[r2SCAN meta-GGA] ScRuSbO6 in P42nm: average Sc Bader charge = 2.15 e, average Ru Bader charge = 1.95 e, average Sb Bader charge = 3.04 e, average O Bader charge = -1.19 e
[r²SCAN+rVV10] CdIn4As4Se in R3m, no. 160: average Cd Bader charge = 0.72 e, average In Bader charge = 0.86 e, average As Bader charge = -0.83 e, average Se Bader charge = -0.83 e
[r2SCAN meta-GGA] BaMg2Ga2 in I4/mmm, no. 139: average Ba Bader charge = 1.17 e, average Mg Bader charge = 1.32 e, average Ga Bader charge = -1.90 e
[r2SCAN meta-GGA] BeAl2B28 in P1, no. 1: average Be Bader charge = 1.69 e, average Al Bader charge = 2.42 e, average B Bader charge = -0.23 e
[r²SCAN+rVV10] C2H6TeI2 in C2/c, no. 15: average C Bader charge = -0.40 e, average H Bader charge = 0.08 e, average Te Bader charge = 1.11 e, average I Bader charge = -0.40 e
[r2SCAN meta-GGA] PdGa2Sn in P21/m, no. 11: average Pd Bader charge = -0.79 e, average Ga Bader charge = 0.20 e, average Sn Bader charge = 0.40 e
[r²SCAN+rVV10] Fr2PoS2 in Cmc21: average Fr Bader charge = 0.78 e, average Po Bader charge = 0.48 e, average S Bader charge = -1.02 e
[r2SCAN meta-GGA] NbFeCoIr in Pmmm, no. 47: average Nb Bader charge = 1.32 e, average Fe Bader charge = 0.21 e, average Co Bader charge = -0.23 e, average Ir Bader charge = -1.30 e
[r²SCAN+U] Nb2WO7F in Cmmm: average Nb Bader charge = 2.89 e, average W Bader charge = 3.06 e, average O Bader charge = -1.16 e, average F Bader charge = -0.73 e
[r²SCAN+U] K2YPuO6 in Fm-3m, no. 225: average K Bader charge = 0.86 e, average Y Bader charge = 2.25 e, average Pu Bader charge = 2.78 e, average O Bader charge = -1.12 e
[r²SCAN+U] AgV2(PO4)3 in R-3c, no. 167: average Ag Bader charge = 0.80 e, average V Bader charge = 2.35 e, average P Bader charge = 3.91 e, average O Bader charge = -1.44 e
[r2SCAN meta-GGA] La3Ga11 in Immm, no. 71: average La Bader charge = 1.38 e, average Ga Bader charge = -0.38 e
[r2SCAN meta-GGA] Sr3ZnIn2 in Cmmm: average Sr Bader charge = 1.27 e, average Zn Bader charge = -1.20 e, average In Bader charge = -1.30 e
[r2SCAN meta-GGA] MgPdO3 in R3c, no. 161: average Mg Bader charge = 1.76 e, average Pd Bader charge = 1.48 e, average O Bader charge = -1.08 e
[r2SCAN meta-GGA] Zr4PdSi in P4/mcc, no. 124: average Zr Bader charge = 0.82 e, average Pd Bader charge = -1.56 e, average Si Bader charge = -1.73 e
[r²SCAN+rVV10] C14H20Cl2N2Na2O7S2 in C2, no. 5: average Cl Bader charge = -0.05 e